Calculated properties

At the r2SCAN level, MgZr6Zn5 (Immm) shows a maximum ρλ over the transport axes of 61.0 ×10⁻¹⁶ Ω m². According to r2SCAN, Sr2IrTaO6 (P63/mmc) has a theoretical density of 8.15 g/cm^3, a formation energy with respect to competing phases of 49 meV/atom and an atomization energy per atom of 6.19 eV per atom. At the r2SCAN+rVV10 shifted to the HSE06 gap level, C9H11BO4 (P-1) shows a static index of refraction (electronic only) of 1.74, an ε∞ of 3.03, a refractive index at 589 nm of 1.78, a double refraction at long wavelengths of 0.357, a Δn(589 nm) of 0.404 and an Abbe no. of 24. At the r2SCAN level, Ba2Pt3IrO12 (C2/m) shows an EFG Vzz (Ba) of -1.59 ×10²¹ V/m², an EFG asymmetry (Ba) of 0.04, a Ba quadrupolar coupling constant CQ (absolute value) of 9.05 MHz and a highest Ba NQR frequency of 4.53 MHz.